{"compound": "orthorhombic Au2Sr", "space_group": "Imma, No. 74", "method": "DFT (r2SCAN)", "volume of the unit cell (12 atoms) [Å³]": 296.5}
{"compound": "orthorhombic ScYCaO4", "space_group": "Pnma, No. 62", "method": "DFT (r2SCAN)", "volume of the unit cell (Z = 4) [Å³]": 355.9}
{"compound": "rhombohedral InRbC2O6", "space_group": "R-3, No. 148", "method": "DFT (r2SCAN)", "volume of the unit cell (hexagonal axes) [Å³]": 423.5, "number of atoms in the cell": 30}
{"compound": "monoclinic Cu6Ni3CoPt2", "space_group": "Cm, No. 8", "method": "EAM (force field)", "volume of the unit cell [Å³]": 278.8, "number of atoms in the cell": 24, "volume per atom [Å³]": 11.62}
{"compound": "L12 Ni3Mn", "method": "r2SCAN+rVV10", "volume of the unit cell [Å³]": 44.20, "number of formula units Z": 1}
{"compound": "trigonal NbNaSeS", "space_group": "P3m1, No. 156", "method": "DFT (r2SCAN)", "volume of the unit cell (4 atoms) [Å³]": 76.92}
{"compound": "tetragonal SnCdNaKS4", "space_group": "I-4, No. 82", "method": "DFT (PBEsol)", "volume of the unit cell (Z = 2) [Å³]": 420.1}
{"compound": "tetragonal Zr2MgN3Cl", "space_group": "P4/mmm, No. 123", "method": "DFT (r2SCAN)", "volume of the unit cell [Å³]": 96.46, "number of atoms in the cell": 7, "volume per atom [Å³]": 13.78}
{"compound": "monoclinic ordered In1.5Ga0.5SbBi", "space_group": "Cm, No. 8", "method": "PET-OMat-S (machine-learned potential)", "volume of the unit cell [Å³]": 586.5, "number of atoms in the cell": 16}
{"compound": "monoclinic Pb8ScZr7", "space_group": "Cm, No. 8", "method": "PET-OMAD-S (machine-learned potential)", "volume of the unit cell [Å³]": 766.8, "number of formula units Z": 2}
{"compound": "CsBe4As3", "space_group": "P4/mmm", "method": "PET-OMAD-S (machine-learned potential)", "volume of the unit cell (8 atoms) [Å³]": 145.1}
{"compound": "CsUZrTe5", "space_group": "Pmma", "method": "DFT (r2SCAN)", "volume of the unit cell [Å³]": 584.2, "number of formula units Z": 2}
{"compound": "cubic Zr3HfN4", "space_group": "Pm-3m, No. 221", "method": "DFT (PBEsol)", "volume of the unit cell [Å³]": 93.47, "number of formula units Z": 1}
{"compound": "triclinic In2Tl3Cl7", "space_group": "P1, No. 1", "method": "optB86b-vdW", "volume of the unit cell (12 atoms) [Å³]": 363.0}
{"compound": "monoclinic La2O6S", "space_group": "C2/c, No. 15", "method": "SCAN", "volume of the unit cell (36 atoms) [Å³]": 490.7}
{"compound": "tetragonal ZrCu4S4", "space_group": "I-42m, No. 121", "method": "OFR2", "volume of the unit cell (18 atoms) [Å³]": 323.9}